Simulation summary

Compound, Space group, Theory, Result
FeO12Re3, "I2_13, cubic", r2SCAN+U, unit cell volume 3762 Å³; number of atoms in the cell 128
AlB3P2As2, P3m1, rMS-RPBEl, unit cell volume (8 atoms) 118.2 Å³
Cs2MnCl6, Fm-3m, PBE, unit cell volume 1164 Å³; number of formula units Z 4
S4ScY4, "I4/m, tetragonal", PBEsol, unit cell volume (Z = 2) 384.0 Å³
Cd2Pb2SSe3, "P3m1, trigonal", HSE06, unit cell volume 260.9 Å³; number of formula units Z 1
Pd4ZnO8, R-3m, PBEsol, "unit cell volume (hexagonal axes, 39 atoms) 482.9 Å³; volume per atom 12.38 Å³"
skutterudite iridium triantimonide, -, RPBE, unit cell volume (Z = 8) 844.5 Å³
AlAu2LaZn, "I-4m2, tetragonal", PET-OMat-S (machine-learned potential), unit cell volume 213.4 Å³; number of formula units Z 2
β-HNiZr, "Cmcm, orthorhombic", r2SCAN, unit cell volume 137.3 Å³; number of formula units Z 4
Ge3Si, "P3m1, trigonal", r2SCAN+rVV10, unit cell volume 87.36 Å³; number of formula units Z 1
O4TiV, "Cmmm, orthorhombic", PET-OMat-S (machine-learned potential), unit cell volume (12 atoms) 126.1 Å³; volume per atom 10.51 Å³
K4Pa3Se8U, "R-3m, rhombohedral", r2SCAN+rVV10, "unit cell volume (hexagonal axes, 48 atoms) 1397 Å³"